MGGAC predicts that Sc₂CoSn (P4/mmm) (remark: doubtful; another spin order may be lower) has a total magnetic moment of 0.90 μB/formula unit. r²SCAN gives Rb₃Mn₂O₄ (Cmcm) (remark: another spin order may be lower) a total magnetic moment of 7.00 μB/formula unit. r²SCAN predicts that B2 TiOs (Pm-3m) has a total magnetic moment of 0.00 μB/formula unit. r2SCAN+rVV10 predicts that Cs₂AgI₃ (Pnma) has a total magnetic moment of 0.00 μB/formula unit. r2SCAN+rVV10 predicts that KHg(OCN)₃ (Pnma) has a total magnetic moment of 0.00 μB/formula unit. PBE+U gives Mn₂GaO₄ (Fd3̄m) (remark: another spin order may be lower) a total magnetic moment of 9.00 μB/formula unit. r²SCAN gives Zr₃Nb₂ (R3̄m) a total magnetic moment of 0.00 μB/formula unit. GGA-PBE gives AgCuF₈ (Imm2) a total magnetic moment of 0.00 μB/formula unit. r²SCAN gives SbB₃O₆ (C2) a total magnetic moment of 0.00 μB/formula unit. r²SCAN predicts that Cu₂Br₃ (R3̄c) (remark: another spin order may be lower) has a total magnetic moment of 1.0 μB/formula unit. HSE06+D3 gives Ba3Cr2O8 (R-3m) (remark: in its own antiferromagnetic order) a total magnetic moment of 0.00 μB/formula unit. r²SCAN gives MnPd₂Ga (I4/mmm) a total magnetic moment of 4.38 μB/formula unit. optB86b-vdW gives Pt₂Co₃Ni₃ (C2/m) (remark: doubtful; another spin order may be lower) a total magnetic moment of 7.83 μB/formula unit. r2SCAN+rVV10 gives MgBeF4 (I-4) a total magnetic moment of 0.00 μB/formula unit. HSE gives Be₃SeS₂ (Imm2) a total magnetic moment of 0.00 μB/formula unit. r²SCAN gives CdBeSe₂ (Pna2₁) a total magnetic moment of 0.00 μB/formula unit. GGA-PBE predicts that SrLu2PtO6 (P21) has a total magnetic moment of 0.00 μB/formula unit. r²SCAN gives Mn₅Tl₃O₁₄ (P31m) (remark: another spin order may be lower) a total magnetic moment of 9.99 μB/formula unit. r²SCAN predicts that CdAs₂O₆ (P3̄1m) has a total magnetic moment of 0.00 μB/formula unit. LDA predicts that Co₅Si₃ (Cmmm) has a total magnetic moment of 0.00 μB/formula unit. r²SCAN gives La₃CoO (Pnma) a total magnetic moment of 0.00 μB/formula unit. r²SCAN gives TaNiPt (I4mm) a total magnetic moment of 0.00 μB/formula unit. r2SCAN+U predicts that Ag₈Cr₃O₁₃ (P4̄) has a total magnetic moment of 0.00 μB/formula unit. r²SCAN predicts that V₂FeNiGe₂ (P4̄m2) has a total magnetic moment of 0.00 μB/formula unit. LDA gives Ru₂Co₃Ag (P4/mmm) a total magnetic moment of 0.00 μB/formula unit. r²SCAN gives Ba₁₆Zr₃Ti₁₂RuO₄₈ (P1) (remark: the magnetic order is undecided) a total magnetic moment of 2.00 μB/formula unit. GGA-PBEsol gives Mn₆ZnSn (P6̄m2) (remark: not the ground state) a total magnetic moment of 6.78 μB/formula unit. r2SCAN+rVV10 predicts that Mg₂MoSe₃ (P1) has a total magnetic moment of 0.00 μB/formula unit. LDA predicts that Ni9Pt2Pd (P4/mmm) has a total magnetic moment of 6.84 μB/formula unit. r²SCAN predicts that BeAu₂SiSe₄ (I222) has a total magnetic moment of 0.00 μB/formula unit. r²SCAN predicts that V₂GaSn₂ (Cmce) has a total magnetic moment of 0.00 μB/formula unit. mBEEF predicts that CrAg₃Te₄ (P4̄3m) (remark: another spin order may be lower) has a total magnetic moment of 1.15 μB/formula unit.